Calculated properties

rhombohedral Sn5Si9 (space group R3m, #160)
functional: PBE
cell volume V (hexagonal axes, Z = 3): 1078 Å³
volume per atom: 25.67 Å³

Mg6SiSnGe (space group Imm2)
functional: PBEsol+D3
cell volume V (18 atoms): 403.6 Å³
volume per atom: 22.42 Å³

orthorhombic AlRbBr4 (space group Pnma, #62)
functional: r2SCAN+rVV10
volume of the conventional unit cell: 831.8 Å³
number of atoms in the cell: 24

orthorhombic GePbCSn (space group Pmm2, #25)
functional: PBE
conventional cell volume (Z = 1): 97.96 Å³
volume per atom: 24.49 Å³

14H-SiC
functional: PET-OMat-S (machine-learned potential)
conventional cell volume (Z = 14): 293.5 Å³

orthorhombic CuIrHf (space group Cmcm, #63)
functional: SevenNet-0 (machine-learned potential)
cell volume V (12 atoms): 194.2 Å³

NaCl-type InTe
functional: TM
unit cell volume (8 atoms): 232.4 Å³

tetragonal SnFeCa2O6 (space group P4/mmm, #123)
functional: MACE-MPA-0 (machine-learned potential)
cell volume: 125.3 Å³
number of atoms in the cell: 10

cubic Zn40Fe4TiZr (space group F-43m, #216)
functional: PBEsol
cell volume V: 2533 Å³
number of formula units Z: 4

DyCr6Ge6 (space group Amm2)
functional: r2SCAN
cell volume: 410.0 Å³
number of atoms in the cell: 26

Zn8Te7S (space group P3m1)
functional: PBEsol
cell volume V: 427.1 Å³
number of formula units Z: 1

trigonal FeMgTe2 (space group P3m1, #156)
functional: PET-OMat-S (machine-learned potential)
volume of the conventional unit cell: 380.4 Å³
number of atoms in the cell: 12

rhombohedral AlGeSe (space group R-3m, #166)
functional: r2SCAN
unit cell volume (hexagonal axes): 449.6 Å³
number of formula units Z: 6
volume per atom: 24.98 Å³

orthorhombic ZrSi5C4Ge2 (space group Pmm2, #25)
functional: GFN1-xTB (tight binding)
remark: doubtful: it relaxed to a cell whose proportions differ from the given one's by over 8%
volume of the conventional unit cell (Z = 1): 180.5 Å³

orthorhombic Cu2PtAgIr8 (space group Imm2, #44)
functional: HSE06
conventional cell volume (Z = 2): 336.8 Å³

C54 NbSi2 (space group Fddd, #70)
functional: MACE-MPA-0 (machine-learned potential)
conventional cell volume (24 atoms): 354.4 Å³

Mn6RhIrN (space group Pmmm)
functional: r2SCAN
volume of the conventional unit cell (Z = 1): 115.6 Å³

hexagonal InCu5 (space group P-62m, #189)
functional: PBEsol
unit cell volume: 77.06 Å³
number of atoms in the cell: 6

tetragonal Pt4Ir (space group I4/m, #87)
functional: PBEsol
volume of the conventional unit cell (10 atoms): 148.3 Å³
volume per atom: 14.83 Å³

rhombohedral WLiNaO4 (space group R-3, #148)
functional: HSE06
unit cell volume (hexagonal axes): 2005 Å³
number of atoms in the cell: 126

orthorhombic NiBa2O3 (space group Cmcm, #63)
functional: PBE+U
unit-cell volume: 439.9 Å³
number of atoms in the cell: 24

tetragonal AlZr2ScC (space group P4/mmm, #123)
functional: r2SCAN
cell volume V (Z = 1): 91.40 Å³
volume per atom: 18.28 Å³

monoclinic Ga2Ca8Si (space group C2/m, #12)
functional: PBEsol
unit cell volume (Z = 2): 641.5 Å³
volume per atom: 29.16 Å³

tetragonal V2Ba2Se2OF2 (space group I4/mmm, #139)
functional: SevenNet-0 (machine-learned potential)
remark: not the ground state
unit cell volume (18 atoms): 369.3 Å³